Calculated properties

| Crystal | Symmetry | Functional | Maximum ρλ over the transport axes [×10⁻¹⁶ Ω m²] |
|---|---|---|---|
| Nb12Ga3Si | Pmmm | DFT (r2SCAN) | 11.0 |